Computed values

With HSEsol, we obtain for Cd$_{4}$HgSe$_{2}$Te$_{3}$ [R3m, #160] a calculated band gap of 0.59 eV. With r²SCAN, we obtain for the (11-22) surface of Ti3Mn3Ge2Si [P-62m] a surface energy of 2.08 J/m². Calculations on SrBiBSe$_{4}$ [C2/m, #12] with HSE yield a calculated least direct gap of 1.93 eV, a calculated band gap with spin-orbit coupling of 1.45 eV and a calculated least direct gap with spin-orbit coupling of 1.71 eV. With LDA, we obtain for FrRbK$_{2}$OBr$_{2}$ [I4mm, #107] (remark: doubtful) a hole mass (harmonic mean over directions) of 1.598 m_e.